We ran hybrid DFT (HSE06) on Rb<sub>3</sub>AuGe<sub>4</sub> (space group Pmmn) and found that its calculated minimum direct band gap is 1.50 eV.

We ran hybrid DFT (HSE06) on Li<sub>4</sub>CoAlO<sub>6</sub> (space group C2) and found that its calculated minimum direct band gap is 2.16 eV.

When Pd<sub>3</sub>Pt<sub>5</sub>Se<sub>8</sub> (space group Pm) is calculated with hybrid DFT (HSE06), the calculated minimum direct band gap is 1.05 eV, the calculated band gap in the presence of spin-orbit coupling is 0.88 eV, the crystal density is 10.16 g cm⁻³ and the E<sub>compound</sub> − E<sub>competing</sub> phases is 11 meV/atom.

When Sr<sub>2</sub>TeF<sub>2</sub> (space group I4/mmm) is calculated with DFT (r2SCAN), the calculated minimum direct band gap is 3.07 eV.

We ran hybrid DFT (HSE06) on K<sub>2</sub>LiEuCl<sub>6</sub> (space group Fm-3m) and found that its calculated minimum direct band gap is 2.48 eV.

When Ba<sub>2</sub>CeMnS<sub>5</sub> (space group Cmc2<sub>1</sub>) is calculated with hybrid DFT (HSE06), the calculated minimum direct band gap is 1.52 eV.

When HgU2I6 (space group P-31m) is calculated with r²SCAN+rVV10, the calculated minimum direct band gap is 1.19 eV and the calculated band gap in the presence of spin-orbit coupling is 0.98 eV.

We ran hybrid DFT (HSE06) on Cs<sub>2</sub>InAs (space group Amm2) and found that its calculated minimum direct band gap is 0.67 eV and its calculated band gap in the presence of spin-orbit coupling is 0.63 eV.

We ran hybrid DFT (HSE06) on Cs<sub>2</sub>RbCeCl<sub>6</sub> (space group Fm-3m) and found that its calculated minimum direct band gap is 4.52 eV.

We ran hybrid DFT (HSE06) on Cs<sub>2</sub>TlSbO<sub>4</sub> (space group I-4) and found that its calculated minimum direct band gap is 3.78 eV, its calculated band gap in the presence of spin-orbit coupling is 3.51 eV and its calculated smallest same-k valence-to-conduction gap with SOC is 3.69 eV.

We ran hybrid DFT (HSE06) on C<sub>12</sub>H<sub>8</sub>Cl<sub>2</sub>N<sub>2</sub>O<sub>4</sub>S (space group P-1) and found that its calculated minimum direct band gap is 3.21 eV and its calculated band gap in the presence of spin-orbit coupling is 3.18 eV.

We ran hybrid DFT (HSE06) on SiB<sub>2</sub>S<sub>3</sub> (space group R-3m) and found that its calculated minimum direct band gap is 0.32 eV.

We ran hybrid DFT (HSE06) on Ca3BiP (space group Pmmn) and found that its calculated minimum direct band gap is 1.21 eV, its calculated band gap in the presence of spin-orbit coupling is 0.85 eV and its calculated smallest same-k valence-to-conduction gap with SOC is 0.87 eV.

When Cd<sub>4</sub>B<sub>6</sub>O<sub>13</sub> (space group I-43m) is calculated with hybrid DFT (HSE06), the calculated minimum direct band gap is 4.33 eV, the calculated band gap in the presence of spin-orbit coupling is 4.21 eV, the crystal density is 5.06 g cm⁻³ and the E<sub>compound</sub> − E<sub>competing</sub> phases is 19 meV/atom.

When K<sub>9</sub>SrMo<sub>5</sub>ReO<sub>24</sub> (space group P1) is calculated with hybrid DFT (HSE06), the calculated minimum direct band gap is 4.96 eV, the crystal density is 3.02 g cm⁻³ and the E<sub>compound</sub> − E<sub>competing</sub> phases is 12 meV/atom.

When pyrite-type OsTe<sub>2</sub> is calculated with PBE0, the calculated minimum direct band gap is 1.31 eV.

We ran hybrid DFT (HSE06) on NaMnCl<sub>5</sub> (space group C2/c) and found that its calculated minimum direct band gap is 0.40 eV.

When Na<sub>2</sub>CrPuSe<sub>4</sub> (space group P2/m) is calculated with hybrid DFT (HSE06), the calculated minimum direct band gap is 0.58 eV.

We ran r²SCAN+rVV10 on BaAg<sub>2</sub>GeSe<sub>2</sub>S<sub>2</sub> (space group Fmm2) and found that its calculated minimum direct band gap is 1.06 eV.

When C<sub>5</sub>H<sub>6</sub>O<sub>6</sub>U (space group P2<sub>1</sub>/c) is calculated with hybrid DFT (HSE06), the calculated minimum direct band gap is 4.66 eV, the calculated band gap in the presence of spin-orbit coupling is 4.41 eV and the calculated smallest same-k valence-to-conduction gap with SOC is 4.41 eV.

We ran hybrid DFT (HSE06) on Eu<sub>2</sub>MgReO<sub>6</sub> (space group P2<sub>1</sub>/c) and found that its calculated minimum direct band gap is 0.12 eV.

We ran HSEsol on SrSc<sub>2</sub>Se<sub>4</sub> (space group P2/m) and found that its calculated minimum direct band gap is 1.48 eV, its crystal density is 4.44 g cm⁻³ and its E<sub>compound</sub> − E<sub>competing</sub> phases is 34 meV/atom.

We ran hybrid DFT (HSE06) on C<sub>10</sub>H<sub>12</sub>MnO<sub>4</sub>P (space group P-1) and found that its calculated minimum direct band gap is 4.43 eV and its calculated band gap in the presence of spin-orbit coupling is 4.41 eV.

We ran hybrid DFT (HSE06) on Li3PS4 (space group Pmn21) and found that its calculated minimum direct band gap is 3.93 eV and its calculated band gap in the presence of spin-orbit coupling is 3.93 eV.